[DFT-PBE] LaCo9Pt2 in P4/mbm, #127: unit-cell volume = 323.0 Å³, number of atoms in the cell = 24
[SG4] Ti4WV3C4 in R3m, #160: unit cell volume (hexagonal axes, 36 atoms) = 428.6 Å³
[DFT-r2SCAN] LaSnPb2 in P4/mmm, #123: unit cell volume (4 atoms) = 117.5 Å³
[DFT-r2SCAN] Rb3Sc2F9 in R-3c, #167: cell volume (hexagonal axes) = 1404 Å³, number of atoms in the cell = 84